Calculated properties

At the HSE06+SOC level, ZnO/Mg0.3125Cd0.0625Zn0.625O on ZnO(0001) shows a barrier height for electrons going from ZnO to Mg0.3125Cd0.0625Zn0.625O of 0.280 eV, a computed band gap of ZnO of 2.472 eV and a computed band gap of Mg0.3125Cd0.0625Zn0.625O of 2.890 eV. At the DFT-r2SCAN level, orthorhombic Ti2Ta3B6 (space group Cmmm) shows an absorptive part of the interband relative permittivity at 3 eV of 15 and an absorptive part of the interband relative permittivity at 5 eV of 11. At the DFT-r2SCAN level, tetragonal NaYCr2O8 (space group I-4m2) shows a volume of 13 A^3/atom. According to DFT-r2SCAN, Ti6ZnIn (space group Pm-3) has an average atomic basin volume of titanium from Bader analysis of 14.5 Å3, an average atomic basin volume of zinc from Bader analysis of 22.6 Å3 and an average atomic basin volume of indium from Bader analysis of 26.6 Å3. According to DFT-r2SCAN, trigonal CaCu8Zn3 (space group P3m1) has an ωp of 4.85 eV, a Fermi velocity vF (rms) of 6.16 ×10⁵ m/s, a bulk resistivity × electron mean free path of 14.0 ×10⁻¹⁶ Ω m², a lowest plasma frequency ωp of 4.82 eV, a Drude plasma energy (maximum over directions) of 4.87 eV and a ρλ product along the best axis of 13.8 ×10⁻¹⁶ Ω m². According to rMS-RPBEl, a (001) film of Ba3Ag2Sn2 (about 8 Å thick (on the ordered crystal's own axes)) has a computed bandgap of 0.0 eV. At the PET-OMat-S (machine-learned potential) level, trigonal Rb3BiAs6Se12 (space group P-3) shows a polycrystalline shear modulus in the Voigt-Reuss-Hill approximation of 7.21 GPa, a Young's modulus E in the Hill approximation of 17.77 GPa, an elastic tensor component C11 of 26.38 GPa, an elastic tensor component C12 of 4.72 GPa, an elastic tensor component C13 of 5.89 GPa and an elastic tensor component C33 of 16.05 GPa. At the DFT-r2SCAN level, CdBe3Se4 (space group P-43m) shows a volume of 20 A^3/atom. According to r2SCAN+SOC, orthorhombic Na2Pb2InBr7 (space group Imm2) has a valence-band spin-splitting energy of 11 meV, an α (VB spin splitting) of 0.38 eV Å and a conduction-band spin splitting Δc of 24 meV. At the DFT-r2SCAN level, MgPt4ZnGa2 (space group R-3m) shows a Zn quadrupolar coupling constant CQ (absolute value) of 3.87 MHz, a highest pure quadrupole resonance frequency of zinc of 1.16 MHz, a principal EFG component Vzz at the Ga site of 1.10 ×10²¹ V/m², an asymmetry parameter of the electric field gradient at Ga of 0.00, a Ga quadrupolar coupling constant CQ (absolute value) of 4.56 MHz and a highest pure quadrupole resonance frequency of gallium of 2.28 MHz. According to DFT-r2SCAN, hexagonal Hf3Zr3FeBi2 (space group P-62m) has a shear modulus μ of 60.6 GPa, a Young's modulus of 154 GPa, a Poisson's ratio of 0.27, a crystal density of 10.8 g/cm3, a hydrostatic bulk modulus of 110 GPa and a universal anisotropic index of 0.32. According to DFT-r2SCAN, monoclinic Ba2SrNbO6 (space group C2/m) has a d(log moment)/d(log volume) of 0.28 and a hydrostatic bulk modulus of 101 GPa. According to DFT-r2SCAN, orthorhombic TaNiB3 (space group Cmcm) has a principal EFG component Vzz at the Ta site of 8.95 ×10²¹ V/m², an asymmetry parameter of the electric field gradient at Ta of 0.89, a Ta quadrupolar coupling constant CQ (absolute value) of 686 MHz, a highest pure quadrupole resonance frequency of tantalum of 135 MHz, a principal EFG component Vzz at the Ni site of -4.91 ×10²¹ V/m² and an asymmetry parameter of the electric field gradient at Ni of 0.36. According to r2SCAN+U, Ba2FeAs2O6 (space group C2/m) (at 300 K) has a cubic-to-harmonic force ratio in percent at classical thermal displacements of 18, a Γ_4ph as a percentage of Γ_total for heat-carrying phonons of 12 and a coherence contribution to lattice thermal conductivity in percent of 15. At the DFT-r2SCAN level, monoclinic HfTa11Si24(010) surface (space group C2) shows a surface energy γ of 2.4 J m-2. According to r2SCAN+rVV10, Pbcn CaNb2O6(100)/Pbcm CaNb2O4(010) has a work of interfacial separation of 3.04 J m-2, a smallest cross-interface atomic separation of 2.22 Å and an interfacial dipole of -2.83 eV.